Calculated properties

We ran r2SCAN meta-GGA on Si on Zr's site next to Si on Zr's site in monoclinic ZrO2 in P21/c (remark: some electrons of Si_Zr–Si_Zr(-2) may be the host's own; a level of Si_Zr–Si_Zr may be missing) and found that its (0/2-) CTL above the VBM is 4.05 eV.